Computed values

## alpha-strontium pyrovanadate, (001)-oriented surface, outermost layer O, subsurface SrO3, from the bulk band edges
r2SCAN results
surface EA: 2.88 eV

## Ni2GeO4 in Fd-3m, (100) surface, ending in half a plane of Ni2O4 over Ge, from the bulk band edges
HSE06 results
surface EA: 4.34 eV

## Ba4P2O in I4/mmm, (112)-oriented surface, outermost layer half a layer of Ba, subsurface Ba, from the bulk band edges
HSE06 results
surface EA: 1.15 eV

## Ag4SiO4 in P42/n, (110) surface, ending in Ag over O, from the bulk band edges
HSE06 results
surface EA: 3.41 eV

## Cs2PbF2Cl2 in I4/mmm, (100) surface, 7.3 Å film
PBEsol results
surface EA: 1.60 eV

## SrHOI in Pnma, (010) surface, 8.4 Å film
PBEsol+D3(BJ) results
surface EA: 1.03 eV

## Ga2Al3N5 in C2/m, (010) surface, 8.2 Å film
PBEsol results
surface EA: 2.88 eV

## Cr2CaBaO8 in P-3m1, (0001)-oriented surface, outermost layer half a layer of Ba, subsurface O, from the bulk band edges
r2SCAN results
surface EA: 2.97 eV

## BaPtP2O8 in C2/m, (001)-oriented surface, outermost layer half a layer of Ba, subsurface O, from the bulk band edges
r2SCAN results
surface EA: 1.16 eV

## NiCuF6 in R-3, (01-12)-oriented surface, outermost layer half a layer of F, subsurface 2 F and CuNi, from the bulk band edges
r2SCAN+U results
surface EA: 8.87 eV

## monoclinic wolframite-type copper tungstate, (010)-oriented surface, 5.5 Å film
HSEsol results
remark: not the ground state
surface EA: 5.69 eV

## GaBa2LiS4 in P2_1/m, (10-4)-oriented surface, outermost layer half a layer of GaBa2LiS4, subsurface GaBa2LiS4, from the bulk band edges
HSE06 results
surface EA: 1.88 eV

## Zn3P2S8 in P-4n2, (111)-oriented surface, outermost layer 4 S, subsurface 3 Zn, from the bulk band edges
r2SCAN results
surface EA: 3.56 eV

## Ge3Se2Te in P2_1/m, (010)-oriented surface, 10.1 Å film
WC results
surface EA: 4.38 eV

## Cs2PbBr4 in C2/m, (100) surface, 12.5 Å film
HSE06 results
surface EA: 2.10 eV

## TlBa2PCl2 in P-6m2, (11-20)-oriented surface, 8.9 Å film
PBEsol results
surface EA: 2.38 eV

## Nb2Li2Se3S in P3m1, (11-20)-oriented surface, 8.6 Å film
r2SCAN+D3(BJ)-ATM results
surface EA: 4.30 eV

## Sn9TiO20 in C2/m, (11-1)-oriented surface, outermost layer 5 O, subsurface 5 Sn, from the bulk band edges
r2SCAN results
surface EA: 6.16 eV

## At in Cmce, sheet, 2 layers
rVV10 results
surface EA: 5.18 eV

## AlSr2GeAs in P2_1/m, (100)-oriented surface, 14.6 Å film
optB86b-vdW results
surface EA: 3.13 eV

## Al2GaAsSb2 in Cm, (010)-oriented surface, 8.5 Å film
PBEsol results
surface EA: 4.19 eV

## GaMgF5 in C222_1, (130)-oriented surface, outermost layer F, subsurface F and Ga, from the bulk band edges
HSE06 results
surface EA: 4.07 eV

## In2GeSe in I-42d, (001)-oriented surface, outermost layer half a layer of In, subsurface GeSe, from the bulk band edges
r2SCAN+rVV10 results
surface EA: 4.53 eV

## ZrCu4S4 in I-42m, (001)-oriented surface, 16.0 Å film
LDA results
surface EA: 4.65 eV

## Sn2CaK2S4 in C2/m, (010)-oriented surface, 4.0 Å film
PBEsol results
surface EA: 3.13 eV

## Fe10O11 in P-1, (101)-oriented surface, outermost layer O, subsurface Fe, from the bulk band edges
r2SCAN+U results
surface EA: 3.50 eV

## ScLa3O6 in Amm2, (010)-oriented surface, 18.7 Å film
r2SCAN+D3(BJ) results
surface EA: 1.44 eV

## Y2Ge3N4O3 in P-421m, (100) surface, 3.9 Å film
PBEsol results
surface EA: 2.97 eV

## Cd3Mg2SSe4 in R3m, (11-20)-oriented surface, 6.3 Å film
PBEsol results
surface EA: 3.86 eV

## Sn5Se4 in P21/c, (010) surface, 11.4 Å film
TM results
surface EA: 4.16 eV

## CdI2-type SiS2 in P-3m1, sheet, 3 layers
HSE06+D3 results
surface EA: 4.75 eV

## zinc selenide in R3m, (11-20)-oriented surface, 6.0 Å film
r2SCAN results
surface EA: 3.41 eV
expt.: ZnSe (cubic, F-43m): surface electron affinity 4.09 eV